DFT results

We ran r2SCAN with HSE06 band edges on the O_{i} defect in Ruddlesden–Popper Zr2Ba3O7 (remark: further charges may be stable) and found that its (0/+2) thermodynamic transition level above the valence band edge is 0.09 eV, its (0/+2) thermodynamic transition level below the conduction band edge is 4.60 eV, its (−2/0) thermodynamic transition level above the valence band edge is 2.48 eV and its (−2/0) thermodynamic transition level below the conduction band edge is 2.20 eV.
We ran r2SCAN meta-GGA on Ta5Si3 on top of CdZnTe2(001) and found that its energy per unit interface area is 1.41 J m⁻².
When V (space group Im-3m) (+1.5% uniaxial strain along [111], other dimensions held) is calculated with r2SCAN meta-GGA, the mean nearest-neighbour distance is 2.586 angstrom, the minimum first-shell distance around V is 2.586 angstrom and the maximum distance from V to its first-shell neighbors is 2.621 angstrom.
When rubidium tetrachlorozincate (space group I4/mmm, tetragonal) is calculated with BEEF-vdW, the lowest optical phonon frequency at Γ (imaginary shown as negative) is -47.09 cm-1.
We ran PET-OMAD-S+D3(BJ) (machine-learned potential) on C6H8N10O10 (space group P-1, triclinic) (under biaxial strain of -0.5% in the (001) plane) and found that its strain energy is 0.028 meV per atom and its average in-plane stress (tensile positive) is -0.131 GPa.
We ran HSE06 with spin–orbit coupling on IrGa2 intermetallic (space group Cmcm, orthorhombic) and found that its undoped electrical conductivity over relaxation time at 300 K is 420 ×10¹⁸ per Ω m s, its undoped electrical conductivity over relaxation time at 600 K is 420 ×10¹⁸ per Ω m s and its undoped electrical conductivity over relaxation time at 900 K is 420 ×10¹⁸ per Ω m s.
We ran r2SCAN meta-GGA on a self-trapped hole (STH) in platinum tetrafluoride (space group Fdd2, orthorhombic) and found that its self-trapping energy EST is 0.10 eV, its energy level above the valence band maximum is 0.26 eV and its strain energy of the distorted lattice is 0.16 eV.
We ran r2SCAN meta-GGA on Sc5NbN6 (scandium niobium nitride) (space group C2/m, monoclinic) and found that its ΔEf is -2.05 eV atom⁻¹.
When BaSn (space group I41/amd) is calculated with r2SCAN meta-GGA, the ΔEf is -0.81 eV atom⁻¹.
When Ca2Zn2Si3 (calcium zinc silicide) (space group Cmcm, orthorhombic) is calculated with r2SCAN meta-GGA, the free-carrier plasma energy without interband screening is 2.53 eV, the minimum unscreened plasma energy over polarizations is 1.60 eV, the lowest bulk plasmon energy is 14.60 eV, the solar absorptivity of the opaque material is 49 %, the light transmittance τv of a 10 nm layer is 24 % and the energy width ΔE of the hyperbolic window is 0.23 eV.
We ran r2SCAN meta-GGA on ScNiPdZn intermetallic (space group F-43m, cubic) and found that its ΔEf is -0.57 eV atom⁻¹.
When hcp aluminum (space group P6_3/mmc, hexagonal) is calculated with DFT (PBEsol), the basal-plane resistivity due to electron-phonon scattering at 300 K is 2.828 uOhm cm, the phonon-limited resistivity along the c axis at 300 K is 2.443 uOhm cm, the λ is 0.478 and the electron MFP at 300 K is 18.47 nm. Experimentally, Al (Fm-3m) has an electron–phonon coupling constant of 0.38 (by McMillan's formula). Experimentally, Al (fcc, Fm-3m) has a resistivity of 2.67 μΩ cm and a resistivity of 2.67 μΩ cm (293 K).